{"formula": "tetragonal BrOPr", "sg": "P4/nmm", "case": "Br vacancy (V_Br)", "xc": "r2SCAN+rVV10 with HSE06 band edges", "remark": "4f levels left out", "ε(1+/0) − Ev [eV]": 4.10, "donor ionization energy (1+/0) [eV]": 1.42, "acceptor ionization energy (0/1-) [eV]": 4.85, "Ec − ε(0/1-) [eV]": 0.67}
{"formula": "monoclinic Gd4Po3S4", "sg": "C2/m", "xc": "r2SCAN+rVV10 shifted to the HSE06 gap", "calculated offset of the absorption onset above the band gap [eV]": 0.00, "optical absorption edge at 10 μm⁻¹ (direct transitions only) [eV]": 1.81, "theoretical maximum power conversion efficiency of a 0.5 μm thick solar cell from direct absorption [%]": 29.4}
{"formula": "a-Sr0.5Ti0.5O0.91N0.39–GaN interface", "xc": "r2SCAN", "remark": "a learned potential made the glass", "density of the insulating layer [g/cc]": 3.935, "optical permittivity of the dielectric": 4.196}
{"formula": "IrNiCuAl", "sg": "F-43m", "xc": "MACE-MPA-0 (machine-learned potential)", "lowest zone-center optical phonon frequency (negative if imaginary) [cm^-1]": 155.8}
{"formula": "orthorhombic Fe3Ge5Y2", "sg": "Ibam", "xc": "r2SCAN", "Ge 4p PDOS per atom integrated over occupied states": 2.9, "occupied Ge 4p band center relative to the Fermi level [eV]": -3.66}
{"formula": "monoclinic AsBePSi", "sg": "Cc", "case": "neutral Be vacancy (V_Be), μ_Be at the Be-rich limit", "xc": "r2SCAN", "energy of formation [eV]": 3.28}
{"formula": "PbAt2", "sg": "P63mc", "case": "+2.4% uniaxial strain along [11-20], other dimensions held", "xc": "rVV10", "remark": "without LO-TO splitting", "highest optical phonon frequency at Γ [cm^-1]": 103}
{"formula": "monoclinic As2BaMn2O9", "sg": "C2", "case": "temperature: 300, mass of: As, mass: 31.0", "xc": "Boltzmann equation in r2SCAN+U, with As's mass set to 31", "remark": "without scattering by spins", "average lattice thermal conductivity at room temperature (BTE, r2SCAN+U) with the atomic mass of one element changed [W/m·K]": 2.80, "largest principal value of the r2SCAN+U BTE lattice thermal conductivity tensor at room temperature after mass substitution on one element [W/m·K]": 3.88, "lattice thermal conductivity along the least conductive direction at room temperature (BTE, r2SCAN+U, atomic mass of one element modified) [W/m·K]": 1.97, "ratio of highest to lowest directional lattice thermal conductivity at room temperature from the Boltzmann transport equation with r2SCAN+U and a modified atomic mass for one element": 1.97, "directionally averaged lattice thermal conductivity of the isotopically pure crystal at room temperature from the Boltzmann transport equation using r²SCAN+U, with an altered atomic mass for one element [W/m·K]": 2.80, "κ_lat(300 K) along the a axis from the BTE with r2SCAN+U force constants and mass substitution on one element [W/m·K]": 3.86}
{"formula": "TeO2Cl2", "sg": "Fdd2", "xc": "HSE06+D3(BJ)", "calculated lowest direct bandgap [eV]": 3.690}
{"formula": "cubic In2IrRh", "sg": "Fm-3m", "xc": "PET-MAD-S 1.6 (machine-learned potential)", "volume [Å³ per atom]": 16.7}
{"formula": "CsCl-type LuPd", "xc": "HSE06", "net magnetic moment μ [μB/atom]": 0.13}
{"formula": "monoclinic Pd2Th5(20-1) surface", "sg": "C2/c", "xc": "r2SCAN", "E_surf [J m⁻²]": 1.13}
{"formula": "orthorhombic AuLaSe2SrTe", "sg": "Cmcm", "xc": "r2SCAN+rVV10 and r2SCAN", "αe": 1.63, "binding energy of the electron polaron [meV]": 33, "e⁻ polaron eff. mass [m_0]": 0.91, "Fröhlich α (holes)": 1.79, "binding energy of the hole polaron [meV]": 36, "polaron mass for holes [m_0]": 0.95}
{"formula": "monoclinic CaCrF5", "sg": "C2/c", "case": "calculated at 300 K", "xc": "r2SCAN+U", "κL ∥ a (within one 100 nm grain) [W/m·K]": 3.1, "b-axis lattice thermal conductivity of a single 100 nm grain [W/m·K]": 1.9, "single-grain lattice thermal conductivity κl (c axis, 100 nm grain) [W/m·K]": 3.1}
{"formula": "cubic CeIn3", "sg": "Pm-3m", "xc": "r2SCAN", "Ce 5d PDOS per atom integrated over occupied states": 2.6, "occupied Ce 5d band center relative to the Fermi level [eV]": -2.09, "Ce 4f PDOS per atom integrated over occupied states": 1.1, "occupied Ce 4f band center relative to the Fermi level [eV]": -0.20, "In 5s PDOS per atom integrated over occupied states": 1.1, "occupied In 5s band center relative to the Fermi level [eV]": -5.19}
{"formula": "amorphous 63SiO2-17.1Li2O-14.4Al2O3-5.5B2O3 (mol%)", "xc": "r2SCAN+rVV10", "remark": "a learned potential made the glass", "material density [g/cc]": 2.341, "Young modulus [GPa]": 68.050, "mean cation coordination number": 3.836, "average bond length d_avg [angstrom]": 1.727, "per-atom formation energy [eV atom⁻¹]": -2.913}
{"formula": "monoclinic Cl3CrRb", "sg": "C2/c", "case": "calculated at 300 K", "xc": "r2SCAN+U+rVV10", "median phonon MFP for thermal transport [nm]": 5.4, "median group velocity of heat-carrying phonons [km/s]": 1.7, "median relaxation time τ of the heat carriers [ps]": 3.0}
{"formula": "layered hexagonal MgMoN2", "xc": "HSE06", "calculated electronic band gap [eV]": 1.24}
{"formula": "amorphous 55.2ZrO2-22.7Ta2O5-22.1TiO2 (mol%)", "xc": "r2SCAN+rVV10", "remark": "a learned potential made the glass", "material density [g/cc]": 6.181, "Young modulus [GPa]": 106.970, "mean cation coordination number": 5.984, "average bond length d_avg [angstrom]": 2.039, "per-atom formation energy [eV atom⁻¹]": -3.334}
{"formula": "rhombohedral Cl3Cr", "xc": "r2SCAN+U+rVV10 shifted to the HSE06 gap", "ordinary-ray index of refraction at a wavelength of 589 nm": 2.09, "refractive index nc at 589 nm": 2.00, "experimental value": "Cl3Cr (phase not stated): refractive index = 2 (at 589 nm)"}
{"formula": "monoclinic C3Ge3Hf2V4", "sg": "C2/c", "xc": "r2SCAN", "Hf 5d PDOS per atom integrated over occupied states": 3.1, "V 3d PDOS per atom integrated over occupied states": 3.9, "occupied V 3d band center relative to the Fermi level [eV]": -2.60, "Ge 4s PDOS per atom integrated over occupied states": 1.4, "occupied Ge 4s band center relative to the Fermi level [eV]": -9.13, "Ge 4p PDOS per atom integrated over occupied states": 2.9}
{"formula": "HoNiSb", "sg": "F-43m", "case": "electrons", "xc": "HSE06", "maximum power factor divided by relaxation time at room temperature [×10¹⁰ W/(m K² s)]": 21, "maximum power factor divided by relaxation time at 600 K [×10¹⁰ W/(m K² s)]": 53, "maximum power factor divided by relaxation time at 900 K [×10¹⁰ W/(m K² s)]": 89}
{"formula": "orthorhombic Cu6Ga6Sn", "sg": "Immm", "xc": "r2SCAN", "real part of the relative permittivity at 633 nm": -25, "dielectric loss factor ε″ at 633 nm wavelength": 32}
{"formula": "tetragonal BaGa2Mg4Si", "sg": "P4/mmm", "xc": "r2SCAN+SOC", "E_f [eV atom⁻¹]": -0.31}